First-principles data

- HfNb3S8 [P2/m]: DFT-r2SCAN width of the hyperbolic range of photon energy 0.24 eV, chroma C* 18, lightness L* 68, redness a* 3, yellowness b* 17, least plasma energy over polarisations 1.20 eV
- RhTe2 (rhodium telluride) [C2/m]: DFT-r2SCAN width of the hyperbolic range of photon energy 0.04 eV, chroma C* 2, lightness L* 78, redness a* 0.00, yellowness b* -2, least plasma energy over polarisations 1.09 eV
- HfTa3C2 [P-3m1]: DFT-r2SCAN width of the hyperbolic range of photon energy 0.00 eV, chroma C* 4, lightness L* 74, redness a* 3, yellowness b* 2, least plasma energy over polarisations 3.04 eV
- V5Cr [Cmmm]: DFT-r2SCAN width of the hyperbolic range of photon energy 0.00 eV, chroma C* 1, lightness L* 78, redness a* -1, yellowness b* 1, least plasma energy over polarisations 5.87 eV
- Hf3Te2 [I4/mmm]: DFT-r2SCAN width of the hyperbolic range of photon energy 0.00 eV, chroma C* 3, lightness L* 68, redness a* -1, yellowness b* -3, least plasma energy over polarisations 1.40 eV
- BaY3Te4 (barium yttrium telluride) [R-3m]: DFT-r2SCAN width of the hyperbolic range of photon energy 0.00 eV, chroma C* 22, lightness L* 42, redness a* 20, yellowness b* -9, least plasma energy over polarisations 3.24 eV
- DyNi6Si4 (dysprosium nickel silicide) [P-6m2]: DFT-r2SCAN width of the hyperbolic range of photon energy 0.00 eV, chroma C* 6, lightness L* 75, redness a* -1, yellowness b* 6, least plasma energy over polarisations 3.11 eV
- Li2BaTb3ScTe6 [R3m]: DFT-r2SCAN width of the hyperbolic range of photon energy 0.14 eV, chroma C* 20, lightness L* 40, redness a* 14, yellowness b* -14, least plasma energy over polarisations 0.37 eV